r2SCAN+rVV10 predicts that CaAl2Si2-type BaCd2As2 in P-3m1 has a per-atom electron population of the occupied Ba(5p) states of 6.0, a centre of gravity of the occupied Ba 5p states with respect to the top of the valence band of -13.38 eV, a per-atom electron population of the occupied Cd(4d) states of 10, a centre of gravity of the occupied Cd 4d states with respect to the top of the valence band of -8.73 eV, a per-atom electron population of the occupied As(4s) states of 1.8 and a centre of gravity of the occupied As 4s states with respect to the top of the valence band of -10.35 eV.
r2SCAN+U gives NiRuTeO6 in P-31c a per-atom electron population of the occupied Ni(3d) states of 8.2, a barycentre of the filled part of the Ni 3d band referenced to the Fermi energy of -4.24 eV, a per-atom electron population of the occupied Ru(4d) states of 5.8, a barycentre of the filled part of the Ru 4d band referenced to the Fermi energy of -3.94 eV, a per-atom electron population of the occupied Te(5s) states of 0.8 and a barycentre of the filled part of the Te 5s band referenced to the Fermi energy of -10.66 eV.
r2SCAN+rVV10 gives Bi$_2$Au$_4$Ba$_3$ in C2/m a per-atom electron population of the occupied Ba(5p) states of 6.0, a barycentre of the filled part of the Ba 5p band referenced to the Fermi energy of -13.60 eV, a per-atom electron population of the occupied Au(5d) states of 9.8, a barycentre of the filled part of the Au 5d band referenced to the Fermi energy of -4.12 eV, a per-atom electron population of the occupied Bi(6s) states of 1.8 and a barycentre of the filled part of the Bi 6s band referenced to the Fermi energy of -10.64 eV.
DFT (r2SCAN) gives NiYLa in P2$_1$/m a per-atom electron population of the occupied Ni(3d) states of 8.8 and a barycentre of the filled part of the Ni 3d band referenced to the Fermi energy of -2.10 eV.
DFT (r2SCAN) gives cubic yttrium(III) hydride a per-atom electron population of the occupied Y(4d) states of 2.0, a barycentre of the filled part of the Y 4d band referenced to the Fermi energy of -5.68 eV, a per-atom electron population of the occupied H(1s) states of 1.2 and a barycentre of the filled part of the H 1s band referenced to the Fermi energy of -5.87 eV.
DFT (r2SCAN) gives AlNi$_2$Ti$_3$ in Pmc2$_1$ a per-atom electron population of the occupied Ti(3d) states of 3.0, a barycentre of the filled part of the Ti 3d band referenced to the Fermi energy of -1.89 eV, a per-atom electron population of the occupied Ni(3d) states of 8.8, a barycentre of the filled part of the Ni 3d band referenced to the Fermi energy of -2.65 eV, a per-atom electron population of the occupied Al(3p) states of 2.6 and a barycentre of the filled part of the Al 3p band referenced to the Fermi energy of -3.35 eV.
DFT (r2SCAN) gives Ru$_3$PaH in Pm$\bar{3}$m a per-atom electron population of the occupied H(1s) states of 1.0 and a barycentre of the filled part of the H 1s band referenced to the Fermi energy of -7.74 eV.
DFT (r2SCAN) gives Cr$_2$Zr$_2$Si$_2$C in C2/m a per-atom electron population of the occupied C(2p) states of 3.2 and a barycentre of the filled part of the C 2p band referenced to the Fermi energy of -3.97 eV.